{"compound": "LaAu₂Si₂", "space_group": "I4/mmm", "method": "DFT-r2SCAN", "N(EF) with SOC [per eV per atom]": 0.27}